Formula; Symmetry; Case; Functional; Remark; Result
Ba₂Mg₂Al₁₅; R3̄m, rhombohedral; -; r2SCAN; -; "wavelength of the reflectance dip 560 nm; reflectance at the local minimum of the reflection spectrum 76 %"
CrB-type NbB; Cmcm; Ga substituting for B, 1 in 14; HSE06; -; energy of substitution 2.62 eV
CrPaSi₂O₈; I4̄m2, tetragonal; -; r2SCAN+U; -; "volume scaling exponent of the magnetic moment 0.21; bulk modulus (K) 200 GPa"
amorphous Al70Hf30 oxynitride with 32% N; -; -; r2SCAN+rVV10; "a learned potential made the glass; this method failed its lab check; its conductivities tend to be low"; "thermal conductivity at room temperature from Allen-Feldman theory 0.974 W/(m·K); thermal diffusivity κ/(ρc) at room temperature 0.397 mm²/s"
YRhIrGe₂; I4̄m2, tetragonal; -; r2SCAN; -; "real permittivity ε′ at 633 nm 2.0; imaginary dielectric function ε_2(633 nm) 16"
Cd₆S₅Se; P4̄m2, tetragonal; substitutional mercury on the cadmium site (Hg_Cd) (site 1 of 3), site fraction 1/12; HSE06; doubtful: it includes the strain energy of another functional's geometry; energy of substitution 1.06 eV
AcMgPuO₆; P312, trigonal; -; r2SCAN shifted to the HSE06 gap; -; "refractive index extrapolated to infinite wavelength 2.13; optical permittivity ε_opt 4.55; index of refraction n for 589 nm light 2.24; long-wavelength birefringence 0.038; optical birefringence at 589 nm 0.041; Abbe number V_d 12"
Cd₂ZnSeTe₂; I4̄m2, tetragonal; +3.6% shear, axes [001] and [100]; r2SCAN; -; wavenumber of the lowest-lying optical phonon at the Brillouin zone centre (negative if imaginary) 40.66 cm⁻¹
Ta2O3(TeO3)2; P21/c; Sb on Te's site, site 4e at 0.13 0.64 0.82; r2SCAN with HSE06 band edges; -; "number of unpaired electrons (q = +1) 0.00; number of unpaired electrons (q = 0) 1; number of unpaired electrons (q = -1) 0.00"
PbTi₂O₆; Pbcn, orthorhombic; -; r2SCAN; -; "density 6.54 g/cc; energy relative to competing phases 13 meV atom⁻¹; cohesive energy (E_coh) 5.77 eV atom⁻¹"
(ZnO)₀.₅₅₈(In₂O₃)₀.₂₁₂(SnO₂)₀.₂₃ glass; -; -; r2SCAN+rVV10; "a learned potential made the glass; this method failed its lab check; its conductivities tend to be low"; k_AF (T = 600 K) 0.882 W/(m·K)
La2Pt4Ga3Si; P-4m2; -; r2SCAN; -; formation enthalpy -1.10 eV atom⁻¹
Ba₂Sc₂(B₂O₅)(BO₃)₂; C2/c, monoclinic; -; r2SCAN; -; "elastic stiffness C11 212 GPa; elastic stiffness C12 73.3 GPa; elastic stiffness C13 72.4 GPa; elastic stiffness C22 195 GPa; elastic stiffness C23 49.4 GPa; elastic stiffness C33 143 GPa"
Fe₄PtNi; Cmmm, orthorhombic; -0.8% (001) biaxial strain; PBEsol+DMFT; -; "maximum long-time d-shell magnetic moment in the paramagnetic phase 1.888 μB; max. d-shell μ_inst 2.442 μB; quasi-particle mass in units of the bare band mass 4.093"
C₁₂H₁₄N₂NiO₈; P1̄, triclinic; -; r2SCAN+rVV10; -; "minimum hydrogen–oxygen bond distance d_min 0.98 angstrom; minimum hydrogen–carbon bond distance d_min 1.08 angstrom; minimum carbon–oxygen bond distance d_min 1.25 angstrom; minimum nitrogen–carbon bond distance d_min 1.33 angstrom; first-neighbor distance r(C–C) 1.38 angstrom; minimum nitrogen–nickel bond distance d_min 2.02 angstrom"
Nd(OH)₃; P6₃/m, hexagonal; -; r2SCAN; -; "averaged Nd self-IFC 238 N/m; averaged O self-IFC 362 N/m; averaged H self-IFC 283 N/m"
Au(001) bonded to Nb₂O₅(111); -; -; r2SCAN+rVV10 with HSE06 band edges; -; n-SBH 0.81 eV
Cl as an interstitial at the interface of SiO2 on Si(001), abrupt model; -; 0.42×10¹⁴ per cm²; r2SCAN; "another sort of site lies lower; a nearly equal site gives another shift; an idealized interface; this method failed its lab check"; E(impurity at interface) − E(impurity in bulk Si) -1.68 eV
InGa₆P₃As₄; R3m, rhombohedral; -; WC; doubtful: it includes the strain energy of another functional's geometry; formation enthalpy -0.31 eV atom⁻¹
NaAuF₂; P6₃/mmc, hexagonal; -; HSE06; -; calculated band-gap energy 1.53 eV
ordered Ga₀.₇₅Al₀.₂₅P; I4̄2m, tetragonal; phosphorus-on-gallium antisite defect (P_Ga), 2a site at (0, 0, 0); r2SCAN with HSE06 band edges; -; full width at half maximum of the emission band at room temperature for electron capture at charge +2 0.32 eV
K₂CeSb₂S₆; C2/m, monoclinic; -; HSE06; -; calculated band-gap energy 1.48 eV
AgBO₂; I4̄2d, tetragonal; -; r2SCAN; -; specific isochoric heat capacity c_v at T = 298 K 0.437 J/(g K)
Bi₃(TeO₆)(BO₃); P6₃, hexagonal; -; vdW-DF-cx; -; formation enthalpy -1.52 eV atom⁻¹
(131)-oriented Sr₆Se₅S surface; C2/m, monoclinic; top layer Sr₆Se₅S, then Sr₆Se₅S; r2SCAN+rVV10; -; half the trace of the surface stress tensor (tensile positive) 0.8 N/m
Gd₇Pd₃; P6₃mc, hexagonal; -; r2SCAN; -; DOS at E_F 0.64 per eV per atom
NbRh₄Al₅; P4/mmm, tetragonal; -; r2SCAN; -; "unscreened plasma frequency 3.84 eV; RMS Fermi velocity 5.40 ×10⁵ m/s; product of resistivity and mean free path 19.2 ×10⁻¹⁶ Ω m²; minimum unscreened plasma frequency 3.38 eV; largest principal plasma frequency 4.05 eV; ρλ along the most favorable axis 16.6 ×10⁻¹⁶ Ω m²"
Y3HfBi5; P63/mcm; -; r2SCAN+rVV10; -; "imaginary part of the dielectric constant due to interband transitions at 0.5 eV 22; imaginary part of the dielectric constant due to interband transitions at 0.75 eV 30; imaginary part of the dielectric constant due to interband transitions at 1 eV 28; imaginary part of the dielectric constant due to interband transitions at 1.25 eV 23; imaginary part of the dielectric constant due to interband transitions at 1.5 eV 27; imaginary part of the dielectric constant due to interband transitions at 2 eV 26"
Hf₄ZnSnC₂; P6̄m2, hexagonal; -; r2SCAN; -; "unscreened plasma frequency 3.79 eV; RMS Fermi velocity 5.81 ×10⁵ m/s; product of resistivity and mean free path 21.1 ×10⁻¹⁶ Ω m²; minimum unscreened plasma frequency 1.42 eV; largest principal plasma frequency 4.54 eV; ρλ along the most favorable axis 15.2 ×10⁻¹⁶ Ω m²"
C₁₀H₈N₂; P2₁/c, monoclinic; -; r2SCAN+rVV10 shifted to the HSE06 gap; -; "refractive index at 589 nm in a direction 28° from the a axis 1.52; n_b(589 nm) 1.84; refractive index at 589 nm at 26° to the c axis 2.18"
(102)-oriented PbThN surface; P4/nmm, tetragonal; -; r2SCAN; -; work function Φ 3.30 eV
Sn(100) on TaN(10−10) (tungsten carbide structure); -; -; r2SCAN+rVV10; -; "work of interfacial separation per unit area 0.96 J/m2; work of adhesion (capped at twice the metal surface energy) 0.96 J/m2; equilibrium contact angle 52 deg; metal–substrate distance 2.36 angstrom"